1. Ba4MgIn2 (R-3m): r²SCAN average net Bader charge per Ba atom 1.02 e, average net Bader charge per Mg atom -0.38 e, average net Bader charge per In atom -1.86 e